First-principles data

Compound	Space group	Theory	ε′(633 nm)	Optical dielectric constant (imaginary part, 633 nm)
Pt₄HfCa₂Si₃	P4̄m2, no. 115	r2SCAN	-0.04	13
VRuIr2	Ama2	r2SCAN	16	48
Zn₄PdSc	F4̄3m, no. 216	r2SCAN	-12	32
AuCu₂Ti	F4̄3m, no. 216	r2SCAN	-1.7	15
Hf₃ZnN₂	P6₃/mmc, no. 194	r2SCAN	-3.8	16
AgPdSe4	P2/m	r2SCAN	-0.11	16
Co₃Mn	Immm, no. 71	r2SCAN	0.23	22
ZnNiZr₂	P4/mmm, no. 123	r2SCAN	1.6	18
TlAuAg₂Mg₂Sc₂	P4̄m2, no. 115	r2SCAN	-3.6	10
SnInZnS₄	Imma, no. 74	r2SCAN	6.7	1.1
PbGaTeO6	P-31c	r2SCAN	4.4	2.3
Zn₅PdRh₄	P4/mmm, no. 123	r2SCAN	-1.3	15
Zn₂CuZr	Cmcm, no. 63	r2SCAN	0.59	23
Mo₂W₃Ta₂	R3̄m, no. 166	r2SCAN	-1.9	26
La3AgAl3Si2	P-62m	r2SCAN	2.8	28
AgYLa	Cmcm, no. 63	r2SCAN	-5.3	16